## RbCuMnS2 in I-4m2
DFT-r2SCAN results
maximum local magnetic moment: 3.97 μ_B
saturation magnetisation μ_0M_s: 0.00 T
magnetic energy difference ΔE = E_other − E_FM (lowest-energy other order): -156 meV per magnetic atom

## Zr5Si3 on Si(001), with segregated Pt
r2SCAN with HSE06 band edges results
remark: this method failed its lab check
electron Schottky barrier: 0.42 eV
hole Schottky barrier: 0.70 eV

## MgCdSi2P4 in I-4
DFT-HSE06 results
computed direct band gap: 2.11 eV
bandgap calculated with spin–orbit coupling (SOC): 2.10 eV

## RuB2(210)/RuAl(110) interface
r2SCAN+rVV10 results
remark: this method failed its lab check
W_sep: 3.81 J m⁻²
work of adhesion (limited to the metal's work of cohesion): 3.81 J m⁻²
equilibrium contact angle: 66 °

## VFeCoGa in F-43m, under biaxial strain of +1.6% in the (001) plane
DFT (LDA) results
DOS near E_F (about ±0.2 eV): 1.026 states/eV per atom
avg. Fermi velocity v_F: 1.428 10⁵ m/s
near-E_F spin polarization: 46.24 %
highest spin moment of any atom: 0.456 μ_B

## NaBiGe2Cl8 in P-1
r2SCAN+rVV10 shifted to the HSE06 gap results
n(0): 2.06
high-frequency dielectric constant: 4.24
RI at 589 nm: 2.16
Δn(λ → ∞): 0.093
Δn(589 nm): 0.129
Abbe no.: 14

## BiSc2Se5 in C2/m
r2SCAN+rVV10 results
E_f: -1.3 eV per atom

## MnAgGa2 in P4/mmm
DFT-r2SCAN results
remark: metallic, and in good metals electrons carry most of the heat
B/G ratio: 2.50
longitudinal acoustic velocity: 4.07 km s⁻¹
speed of sound (transverse waves): 2.08 km s⁻¹
mean sound velocity v_m: 2.33 km s⁻¹
Debye characteristic temperature: 278 K
amorphous limit of the lattice thermal conductivity: 0.74 W/(m K)